Simulation summary

compound, space group, case, method, remark, result
KTlCl4, I41/a, "(001) surface, 3.8 Å film", DFT-r2SCAN, -, surface ionization potential 8.17 eV
Y23AgAl8O48, Pm, -, DFT-HSE06, -, theoretical bandgap energy 2.62 eV
Cu3Zn2, Fdd2, -, DFT-r2SCAN, -, N(E_F) 0.22 per eV per atom
TaNbV, Imma, -, TPSS, doubtful: it includes the strain energy of another functional's geometry, ΔE_f 0.06 eV per atom
Eu2Ir2O7, Fd-3m, 151Eu Mössbauer spectrum, DFT-r2SCAN, -, Eu Mössbauer isomer shift with respect to EuF3 -1.6 mm/s
Cu2ZnSiTe2Se2, C2, -, HSE06 with spin–orbit coupling, -, "intrinsic σ/τ along the most conductive axis at 600 K 2.1e-05 ×10¹⁸ per Ω m s; intrinsic σ/τ along the most conductive axis at 900 K 0.0026 ×10¹⁸ per Ω m s; undoped conductivity-to-relaxation-time ratio in the second most conductive principal direction at 600 K 2e-05 ×10¹⁸ per Ω m s; undoped conductivity-to-relaxation-time ratio in the second most conductive principal direction at 900 K 0.0026 ×10¹⁸ per Ω m s; electrical conductivity divided by relaxation time (undoped, third-best conducting axis, 600 K) 1.8e-05 ×10¹⁸ per Ω m s; electrical conductivity divided by relaxation time (undoped, third-best conducting axis, 900 K) 0.0022 ×10¹⁸ per Ω m s"
CuCdSi3As5, P1, spin-unpolarized, r2SCAN+rVV10, -, ΔE_f -0.12 eV per atom
RhNi, I41/amd, "(100) surface, 7.2-Å-thick slab", DFT-r2SCAN, -, theoretical bandgap energy 0.00 eV
NH4FeCl3, P1, -, r2SCAN+U+rVV10 shifted to the HSE06 gap, -, direct absorption onset at α = 1 μm⁻¹ 3.87 eV; theoretical absorption onset energy minus bandgap 0.38 eV; direct absorption onset at α = 10 μm⁻¹ 5.45 eV; absorption coefficient at 589 nm from direct transitions 0.00 per μm; ideal PCE at 0.5 μm absorber thickness (direct transitions only) 0.2 %
Li22Cu4O13, C2/m, -, DFT-r2SCAN, -, mean atomic volume 8.7 Å^3/atom
CoSn, C2/m, -, DFT-r2SCAN, -, Co 3d contribution to N(E_F) in states per eV per Co atom 0.63; Sn 5s contribution to N(E_F) in states per eV per Sn atom 0.024; Sn 5p contribution to N(E_F) in states per eV per Sn atom 0.18
CaBi4O9, P2/c, "V_O center, Wyckoff 2f, x = 0.5, y = 0.43, z = 0.25", r2SCAN with HSE06 band edges, "further charges may be stable; From another starting structure this defect rearranged the whole cell, so a lower form exists, its energies are upper limits, and its levels may be wrong", "0–0 transition energy for hole capture starting from charge state -1 1.56 eV; relaxation energy E_rel (hole capture, initial charge -1) 0.72 eV; average phonon energy ⟨ħω⟩ for hole trapping at a defect of charge -1 51 meV; S (Huang–Rhys, lower bound) for h⁺ capture at q = -1 14.0; classical barrier for nonradiative hole capture in charge state -1 0.25 eV; emission maximum assuming radiative hole capture by a center of charge -1 0.84 eV"
SrLaMo2O8, I-4, T = 600 K, r2SCAN+U, -, phononic part of the thermal conductivity for heat flow along the crystallographic a axis 1.9 W/mK; LTC along the b-axis 1.9 W/mK; κ_lat (c axis) 1.6 W/mK
Bi2IrO6, P42/mnm, -, DFT-r2SCAN, -, d(log moment)/d(log volume) 3.02; K 122 GPa
Cs2TlSbO4, I-4, -, r2SCAN+rVV10, -, ΔE_f -1.50 eV per atom
V2CoNi6, Fmmm, -, DFT-r2SCAN, -, EFG tensor eigenvalue V_zz for V 0.48 ×10²¹ V/m²; η_Q(V) 0.17; abs(C_Q) for V 0.604 MHz; highest NQR transition frequency for V 0.129 MHz; EFG tensor eigenvalue V_zz for Co -1.45 ×10²¹ V/m²; η_Q(Co) 0.29
SrTi0.5Sn0.5O3–KTaO3 heterointerface grown on SrTiO3(001), -, -, a dielectric-dependent hybrid with spin–orbit coupling, -, valence band offset E_v(SrTi0.5Sn0.5O3) − E_v(KTaO3) -0.121 eV; theoretical bandgap of SrTi0.5Sn0.5O3 5.31 eV; theoretical bandgap of KTaO3 3.85 eV
Gd3TaO7, Cmcm, -, DFT-r2SCAN, -, total magnetic moment per atom 0.64 μ_B/atom
Ag2SiSe3, P21/c, -, DFT-r2SCAN, -, square root of the per-axis mean-square displacement (MSD) of Ag at 0 K 0.056 Å; square root of the per-axis mean-square displacement (MSD) of Si at 0 K 0.051 Å; square root of the per-axis mean-square displacement (MSD) of Se at 0 K 0.047 Å
Y3Rh9Sn3Si2, P-62m, -, DFT-r2SCAN, -, 400–700 nm absorption cross section per volume of a sphere in water in the small-particle limit 16 μm²/μm³; 700–1350 nm absorption cross section per volume of a sphere in water in the small-particle limit 4.5 μm²/μm³
Ni3In, P63/mmc, "Pt substituting for In, 1 in 6", DFT-HSE06, doubtful, total spin moment per cell 12.71 Bohr magnetons
Ba2AgP, R-3m, T = 300 K, r2SCAN+rVV10, -, median mean free path of heat carriers 6.3 nm; median group speed of heat-conducting phonon modes 1.4 km s⁻¹; τ_median of heat-conducting phonons 4.8 ps
Cs2SiTeSeS, C2/m, -, r2SCAN+rVV10, -, EFG tensor eigenvalue V_zz for S -12.7 ×10²¹ V/m²; η_Q(S) 0.53; abs(C_Q) for S 21.3 MHz; highest NQR transition frequency for S 11.1 MHz
Ni3B/SiGe(110), -, -, DFT-r2SCAN, -, energy per unit interface area 0.47 J/m2